First-principles data

tetragonal Zn3AuSr2Ge4 (space group No. 115) by DFT-r2SCAN -> formation energy -0.43 eV/atom
La2NiSnS6 (space group P21/c) by r²SCAN+rVV10 -> formation energy -1.50 eV/atom